Calculated properties

Crystal  Symmetry  Method  Remark  Total magnetization per formula unit [μB]
PbCl2-type ThO2  -  HSE06  -  0.00
ZrGa2Al  P-3m1, #164  r2SCAN  -  0.00
BaCoTe2O8  C2/m  r2SCAN+U  -  0.00
FeMn2CSi  P4/mmm  LDA  another spin order may be lower  1.87
LiScTiO4  P4122, #91  r2SCAN  -  0.00
KSn2Br5  I4/mcm, #140  r2SCAN+rVV10  -  0.00
Li2MnVF6  R3, #146  r2SCAN+U  -  2.0
GaV3O6F2  Pmm2  r2SCAN+U  the magnetic order is undecided  4.00
Ta4CrGe2Si  I4/mcm, #140  PBE  -  0.00
Ti5Ru10Sn2Si3  C2/m  r2SCAN+rVV10  -  0.00
K3RuO3  Cmcm, #63  r2SCAN  -  0.00
Bi2SbS3  P-3m1, #164  vdW-DF-cx  -  0.00
AgAuSe  Cmme, #67  r2SCAN+D4  -  0.00
ZnS  P42/mnm, #136  HSE06  -  0.00
Tl2UPuO6  Fm-3m, #225  r2SCAN  -  4.0
spinel ZnFe2O4  -  r2SCAN+U  -  0.00